Calculations on P-3m1 Nd2O2S(0001) on I4/mmm Ca4As2O(101) with r²SCAN+rVV10 with HSE06 band edges (remark: 4f levels left out) yield a valence band step from Ca$_{4}$As$_{2}$O to Nd$_{2}$O$_{2}$S of -1.90 eV and a conduction band step from Ca$_{4}$As$_{2}$O to Nd$_{2}$O$_{2}$S of 0.13 eV. Calculations on hexagonal CaPdAl in P$\bar{6}$2m, hexagonal with r2SCAN yield a ρλ along the worst axis of 20.6 ×10⁻¹⁶ Ω m². Calculations on Y4Rh5In in P4/mmm with r2SCAN (remark: metallic, and in good metals electrons carry most of the heat) yield a B/G ratio of 3.26, a longitudinal speed of sound of 4.54 km s⁻¹, a transverse sound velocity of 2.12 km s⁻¹, a mean sound speed of 2.38 km s⁻¹, a T$_{Debye}$ of 265 K and a minimum lattice thermal conductivity of 0.68 W m⁻¹ K⁻¹. With r²SCAN+rVV10, for the best-conducting or the mean polarisation, we obtain for orthorhombic ScRh$_{5}$ in Cmmm, orthorhombic a ħω_p of the lowest plasmon (most conductive polarisation or polarisation average) of 9.75 eV. With HSE06, we obtain for orthorhombic UMoO4 in Cmmm a largest absolute integrated magnetization in any Mo atomic sphere of 1.71 μB and a largest absolute integrated magnetization in any U atomic sphere of 0.98 μB. Calculations on ZrTiTa3Si4 in P21 with PBEsol yield a formation energy per atom of -0.80 eV atom⁻¹. With r²SCAN+rVV10, we obtain for tetragonal Au$_{2}$SbI in P4/mmm, tetragonal a volume of 28.6 Å3/atom. Calculations on monoclinic AgBrCl in P2$_{1}$/m, monoclinic with vdW-DF-cx yield an electronic density of states near the Fermi level (within about 0.2 eV) of 0.693 states/eV per atom. With r2SCAN, we obtain for rhombohedral FeCo$_{6}$ in R$\bar{3}$m, rhombohedral an interband contribution to ε$_{2}$ at 3 eV of 18 and an interband contribution to ε$_{2}$ at 5 eV of 4.4. Calculations on C9H13N5O5 in P21 with HSE06 yield a computed VBM–CBM gap of 3.58 eV. With r2SCAN, we obtain for tetragonal FePt$_{6}$Al in P4/mmm, tetragonal a volume of 14.7 Å3/atom. With r²SCAN+rVV10, we obtain for Y3InP in Pnma an elastic stiffness C44 of 44.6 GPa, an elastic stiffness C55 of 41.2 GPa and an elastic stiffness C66 of 56.3 GPa. With r²SCAN+rVV10, we obtain for rhombohedral Cs$_{3}$InU$_{3}$S$_{8}$ in R$\bar{3}$m, rhombohedral a computed VBM–CBM gap of 0.00 eV. Calculations on orthorhombic BiSn$_{2}$Te$_{3}$ in Cmcm, orthorhombic with r²SCAN, intrinsic part, bands filled at 300 K yield a spin Hall conductivity σ$_{SH}$ from the r2SCAN meta-GGA of 2 ħ/e S/cm and an unconventional spin Hall conductivity (r²SCAN, spin polarisation along the spin flow) of 160 ħ/e S/cm. Calculations on a Si monovacancy in monoclinic Ac$_{3}$Si$_{2}$S$_{8}$I in C2/c, monoclinic (at the allowed chemical potentials that minimize its formation energy) with r²SCAN+rVV10 with HSE06 band edges (remark: further charges may be stable) yield a defect formation energy at mid-gap of 2.35 eV. With r2SCAN, we obtain for the (001) face of monoclinic Ge$_{5}$Si$_{11}$ in Cm, monoclinic (Ge termination above Ge and Ge, from the bulk band edges) a surface ionization energy of 4.59 eV. Calculations on orthorhombic silicon(IV) selenide with r²SCAN+rVV10 and r²SCAN yield a wavenumber of the most intense infrared band of 377 cm^-1, an I$_{IR}$ of the strongest band of 746 km/mol, a total IR intensity of 903 km/mol and a maximum polar-mode LO frequency ω$_{LO}$ of 475 cm^-1. With PET-OMat-S (machine-learned potential), we obtain for Rb2PbCl6 in P-3m1 (remark: without LO-TO splitting) a maximum zone-center phonon frequency (no LO-TO splitting) of 248 cm^-1. With r2SCAN, we obtain for a neutral O monovacancy in cubic GGG in Ia$\bar{3}$d, cubic a total magnetic moment change ΔM upon vacancy formation of 0.00 μB. Calculations on orthorhombic Ca$_{3}$Fe$_{2}$N$_{4}$ in Imm2, orthorhombic with r²SCAN and HSE06 (remark: signs depend on the cell's orientation) yield a piezo coefficient d15 of 12.8 pC/N, a piezo coefficient d24 of -7.6 pC/N, a piezo coefficient d31 of 9.1 pC/N, a piezo coefficient d32 of -12.7 pC/N and a piezo coefficient d33 of 9.2 pC/N. Calculations on hexagonal NbAg$_{2}$ in P6/mmm, hexagonal with HSE06 yield a computed VBM–CBM gap of 0.00 eV. Calculations on monoclinic Sr$_{5}$YSe$_{6}$ in C2/m, monoclinic with r²SCAN+rVV10 yield a G of 34.2 GPa, an elastic modulus (E) of 84.2 GPa, a Poisson ratio of 0.23, a ρ of 4.80 g cm⁻³, an inverse volume compressibility of 52.4 GPa and a universal anisotropy of 0.91. With r2SCAN, we obtain for hexagonal Sc$_{6}$CoSb$_{2}$ in P$\bar{6}$2m, hexagonal a ρ of 4.82 g cm⁻³, an energy above the convex hull of competing phases of 10 meV/atom, an atomization energy per atom of 4.42 eV atom⁻¹ and an electronic DOS g(E$_{F}$) of 0.60 per eV per atom. Calculations on monoclinic BaAu$_{2}$BiP in P2$_{1}$/m, monoclinic with r²SCAN+rVV10 yield an ε$_{1}$ at 633 nm of 9.7 and an ε″(633 nm) of 15.